crystal  space group  case  method  result
YAl  -  film with its surfaces parallel to the (001) planes, roughly 11 angstroms thick  GGA-PBEsol  electronic DOS in a window of about ±0.2 eV centered on the Fermi energy 0.868 states/eV per atom
CaNiRuGe2  I-4m2  -  GGA-PBEsol  electronic DOS in a window of about ±0.2 eV centered on the Fermi energy 0.380 states/eV per atom; Voigt–Reuss–Hill shear modulus 61.60 GPa; Hill Young's modulus EH 155.9 GPa; C11 187.3 GPa; C12 81.58 GPa; C13 73.60 GPa
Ir2NiAu2  R-3m, rhombohedral  in the unit cell of Ir2Cu2Ni  r²SCAN  electronic DOS in a window of about ±0.2 eV centered on the Fermi energy 0.778 states/eV per atom
NbWCN  Pm, monoclinic  (001) plane strained biaxially by -1.5%, remaining dimensions unchanged  r²SCAN  electronic DOS in a window of about ±0.2 eV centered on the Fermi energy 0.271 states/eV per atom; avg. in-plane stress (+ = tension) -7.841 GPa
SrZn2GeSi  I4mm  (100) surface, 4.3 Å film  r²SCAN  electronic DOS in a window of about ±0.2 eV centered on the Fermi energy 0.314 states/eV per atom
Fe2InB2  Cmmm, orthorhombic  in the unit cell of Fe2AlB2  r²SCAN  electronic DOS in a window of about ±0.2 eV centered on the Fermi energy 0.194 states/eV per atom; near-EF spin polarization 19.26 %; maximum atom-resolved spin moment 1.508 Bohr magnetons
MnRh2Ga  Fm-3m, cubic  -1.5% [001] uniaxial strain  LDA+SOC  electronic DOS in a window of about ±0.2 eV centered on the Fermi energy 0.615 states/eV per atom; maximum atom-resolved spin moment 3.278 Bohr magnetons; max. abs. orbital moment on a single atom 0.037 Bohr magnetons
NbMnRuIr  F-43m, cubic  -  r²SCAN  electronic DOS in a window of about ±0.2 eV centered on the Fermi energy 0.186 states/eV per atom; avg. Fermi velocity vF 4.694 10⁵ m/s; near-EF spin polarization -4.66 %; Voigt–Reuss–Hill shear modulus 105.8 GPa; Hill Young's modulus EH 276.4 GPa; C11 341.5 GPa